Calculations on RbK2Ag3Sb2 (space group R-3m) with AFQMC on cohesion (against r2SCAN+rVV10) yield a correction by AFQMC to the cohesive energy of -0.14 eV per atom.